Calculated properties

## RuCuAl₃ (I4mm)
DFT (LDA) results
unit-cell volume (Z = 2): 131.5 Å³
volume per atom: 13.15 Å³

## Fe₂NiB (Pnma)
DFT-r2SCAN results
unit-cell volume (16 atoms): 156.3 Å³

## HfSe₂ (C2/m)
rev-vdW-DF2 results
unit-cell volume (18 atoms): 451.7 Å³
volume per atom: 25.09 Å³

## Cr₃VO₆ (R3̄)
r2SCAN+U+rVV10 results
unit-cell volume (hexagonal axes, Z = 6): 585.0 Å³

## FeNiCu₂ (P4mm)
DFT-r2SCAN results
unit-cell volume (Z = 1): 45.49 Å³
volume per atom: 11.37 Å³

## Sr₃Al₂O₆ (P2₁/c)
r2SCAN+rVV10 results
unit-cell volume: 340.6 Å³
number of formula units Z: 2
volume per atom: 15.48 Å³

## InBP₂ (P6̄m2)
rev-vdW-DF2 results
unit-cell volume: 92.45 Å³
number of atoms in the cell: 4

## CdAl2C (P63/mmc)
AM05 results
unit-cell volume (8 atoms): 114.1 Å³

## Li2Ti2O5 (P4/nmm)
DFT-HSE06 results
unit-cell volume: 201.2 Å³
number of atoms in the cell: 18

## zinc-blende InP (F-43m)
DFT-PBE results
unit-cell volume: 210.7 Å³
number of formula units Z: 4

## Sc3MnS4 (Pm-3m)
PET-OMat-S (machine-learned potential) results
unit-cell volume: 140.9 Å³
number of formula units Z: 1

## Ag₂SnTiTe₄ (Fmm2)
PET-MAD-S 1.6 (machine-learned potential) results
unit-cell volume: 1078 Å³
number of atoms in the cell: 32
volume per atom: 33.68 Å³

## MnReAl10 (Imm2)
DFT-HSE06 results
unit-cell volume (Z = 2): 345.6 Å³
volume per atom: 14.40 Å³

## Pb₃Hg₄STe₆ (R3m)
PET-OMAD-S (machine-learned potential) results
unit-cell volume (hexagonal axes, 42 atoms): 1583 Å³

## rock salt BaTe (Fm3̄m)
DFT-PBEsol results
unit-cell volume: 334.7 Å³
number of formula units Z: 4

## HfZr₂NbO₈ (P4̄m2)
DFT-PBEsol results
unit-cell volume (12 atoms): 129.5 Å³
volume per atom: 10.79 Å³

## In₃Al₃PAs₅ (P3m1)
DFT-PBEsol results
unit-cell volume (Z = 1): 299.8 Å³

## CoIr₅Cu₂Al₆ (Pm)
DFT-PBEsol results
unit-cell volume: 191.3 Å³
number of atoms in the cell: 14
volume per atom: 13.67 Å³

## Li₂VInO₄ (P2/m)
DFT-PBE results
unit-cell volume (Z = 1): 82.16 Å³

## BiF₃ (Cmcm)
DFT (LDA) results
unit-cell volume (16 atoms): 208.2 Å³

## Mn₂Pt₄HgGa (Cmmm)
DFT-PBE results
unit-cell volume: 251.4 Å³
number of atoms in the cell: 16

## Ga₇AlAs₂Sb₆ (Pm)
DFT (LDA) results
unit-cell volume (16 atoms): 423.1 Å³

## BaAg₂Al₂ (I4/mmm)
DFT-PBE results
unit-cell volume: 243.4 Å³
number of formula units Z: 2
volume per atom: 24.34 Å³

## Al3NPSb (Cm)
DFT (LDA) results
unit-cell volume: 216.8 Å³
number of formula units Z: 2